DFT results

formula & space group & system & functional & remark & result \\
\hline
Tl10Hg3Cl16 & I4/m & - & HSE06 & - & computed bandgap energy 3.3 eV \\
K3ScTe3 & C2/m, #12 & - & r2SCAN+rVV10 & - & conduction-band effective mass at 7° from [10−1] 1.7 m0; effective mass of electrons in the [101] direction 2.9 m0; electron effective mass along b 44 m0 \\
Co4Hf5Rh & P4/mmm, #123 & - & r2SCAN & - & lattice constant a 3.126 Å; cell length c 15.95 Å; D_calc 13.12 g/cm³; mean nearest-neighbour distance 2.711 Å \\
LiBeAs & P4/nmm & - & r2SCAN with spin–orbit coupling & - & thermoelectric power of the undoped crystal at 900 K with density-of-states scattering -414 μV/K \\
HfMgO3 & R3c, #161 & - & r2SCAN & - & Fröhlich-model mass m* of valence-band holes 3.7 m0; electron Fröhlich mass 0.80 m0 \\
Co3FeMnNi2Pt & P2/m, #10 & - & PBEsol & - & mean atomic volume 11 Å3/atom \\
ordered Cs1.5K0.5O3 & R-3c, #167 & - & HSE06 & - & maximum absolute site-projected moment within O spheres 0.23 μB \\
C2O6TlY & C2/c, #15 & - & r2SCAN & - & mean atomic volume 13 Å3/atom \\
Cu2Ge2La & I4/mmm, #139 & - & r2SCAN & - & unscreened Drude ħω_p 5.03 eV; lowest bare plasma energy over all polarisations 4.90 eV; lowest plasmon energy ħω_pl 14.92 eV; solar absorptance at zero transmittance 46 %; VLT (10 nm film) 29 %; hyperbolic spectral bandwidth Δ(ħω) 0.00 eV \\
AgCrF6Mg & P-31c, #163 & - & r2SCAN+U & - & averaged Ag self-IFC 53 N/m; averaged Mg self-IFC 193 N/m; averaged Cr self-IFC 466 N/m; averaged F self-IFC 131 N/m \\
Cs3Cu2F9Hg & C2, #5 & - & r2SCAN+U & - & main component Vzz of the EFG tensor at Cu -21.4 ×10²¹ V/m²; electric field gradient asymmetry η at the copper nucleus 0.48; abs(CQ) for Cu 114 MHz; position of the highest-frequency peak in the copper NQR spectrum 59.0 MHz \\
RhSc2Si2 & C2/m, #12 & - & r2SCAN & - & shear modulus 77.3 GPa; Young's modulus E 193 GPa; Poisson's ratio 0.25; D_calc 4.86 g/cm³; bulk modulus B 129 GPa; elastic anisotropy (universal index) 0.09 \\
a-Tm2O3/single-layer MoS2 stack & - & - & dielectric-dependent PBE0 & a learned potential made the glass; this method failed its lab check; 4f levels left out & computed insulator band gap 5.656 eV \\
GaLiPtRh & F-43m, #216 & - & r2SCAN & - & Bader partial charge averaged over Li sites 0.84 e; Bader partial charge averaged over Rh sites -0.51 e; Bader partial charge averaged over Pt sites -1.04 e; Bader partial charge averaged over Ga sites 0.70 e \\
Zn2TeSe & P-4m2 & at 300 K & r2SCAN+rVV10 & - & Λ_median of heat-carrying phonons 140 nm; median phonon group velocity (heat-carrying modes) 2.1 km/s; median phonon lifetime (heat-carrying modes) 66 ps \\
Ta3Au on β-Ga2O3(001) & - & - & r2SCAN with HSE06 band edges & this method failed its lab check & electron injection barrier 0.00 eV; hole injection barrier 4.18 eV \\
CeFe2O9Sr3 & P-3m1, #164 & - & r2SCAN+U & - & mean Bader atomic volume of strontium 16.6 Å³; mean Bader atomic volume of cerium 14.5 Å³; mean Bader atomic volume of iron 6.8 Å³; mean Bader atomic volume of oxygen 13.2 Å³ \\
Y3Ir2AuIn3 & P-62m & - & r2SCAN & - & SC gap 0.32 meV; relative width of the superconducting gap distribution 30 %; London penetration length 62 nm; SC coherence length (ξ) 170 nm; phonon-enhanced Sommerfeld coefficient 27 mJ/(K² mol of formula units); spin-summed Fermi-level DOS 0.76 per eV per atom \\
Co4NiRh & P-1, #2 & - & r2SCAN & - & magnetic moment at the Ni site 0.77 μB; magnetic moment at the Rh site 0.79 μB \\
dehydroxylated pyrophyllite (Al2Si4O11) & P-1 & -0.75% uniaxial strain along [010] & r2SCAN+D3(BJ) & - & min. optical phonon freq. at Γ (imag. as negative) 72.52 cm-1 \\
Rb2Te3V & P-1, #2 & - & r2SCAN+rVV10 & - & separation of the two highest valence bands in the VBM spin channel 0.18 eV \\
Os2Si2U & I4/mmm, #139 & - & r2SCAN & without LO-TO splitting & highest Γ-point phonon frequency 442 cm-1 \\
AuFrNpSe3 & Cmcm, #63 & - & HSE06 & - & computed min. direct gap 1.61 eV \\
C5H12MnN2O9 & P-1, #2 & - & r2SCAN+U+rVV10 & - & 44 component of the elastic stiffness tensor in Voigt notation 18.4 GPa; 55 component of the elastic stiffness tensor in Voigt notation 7.3 GPa; 66 component of the elastic stiffness tensor in Voigt notation 11.5 GPa; 14 component of the elastic stiffness tensor in Voigt notation -0.5 GPa; 15 component of the elastic stiffness tensor in Voigt notation 6.4 GPa; 16 component of the elastic stiffness tensor in Voigt notation 9.0 GPa \\
BCu2Pd4 & C2/m, #12 & - & r2SCAN & - & Re(ε) at 633 nm -8.3; Im(ε) at 633 nm 14 \\
Li4Pd3Cu2 & P-1 & - & r2SCAN & - & mean atomic volume 13 Å3/atom \\
Al2CuPd3 & P4/mmm, #123 & - & r2SCAN & - & nearest-neighbour bond length d(Pd–Al) 2.57 Å; nearest-neighbour bond length d(Pd–Cu) 2.63 Å \\
Ti5TaFe4 & P4/mmm & - & r2SCAN & - & K0 192 GPa \\
chalcopyrite CaGeN2 & - & - & r2SCAN & - & static dielectric constant κ 15 \\
C5H16Cl2O9P2Zn & P-1, #2 & - & r2SCAN+rVV10 shifted to the HSE06 gap & - & RI (long-wavelength limit) 1.60; high-frequency dielectric constant 2.56; n at 589 nm 1.61; Δn(λ → ∞) 0.073; birefringence value (Δn) at λ = 589 nm 0.077; Abbe number Vd 63 \\
Al4Ga2LaRh & P4/mmm, #123 & - & r2SCAN & - & main component Vzz of the EFG tensor at Ga -0.54 ×10²¹ V/m²; electric field gradient asymmetry η at the gallium nucleus 0.00; abs(CQ) for Ga 2.24 MHz; position of the highest-frequency peak in the gallium NQR spectrum 1.12 MHz; main component Vzz of the EFG tensor at Al 2.34 ×10²¹ V/m²; electric field gradient asymmetry η at the aluminum nucleus 0.28 \\
BaGe2IrPt & I-4m2, #119 & - & r2SCAN & - & nearest-neighbour bond length d(Ir–Ge) 2.48 Å; nearest-neighbour bond length d(Pt–Ge) 2.48 Å; nearest-neighbour bond length d(Ba–Ge) 3.46 Å \\